C11H9ClCuN9 (P21/m) by r²SCAN+rVV10 => elastic modulus c46 -10.0 GPa
Mg4AlSn (P4/mmm) by rMS-RPBEl => E_form -0.01 eV per atom
Mg2NiSbO6 (P21/m) by DFT-HSE06 => calculated band-gap energy 1.41 eV
hexagonal Co(0001)/delafossite CuCrO2(1-102) interface by r²SCAN+rVV10 (remark: this method failed a lab check: work of separation) => work per unit area to separate the interface into two free surfaces 1.78 J/m²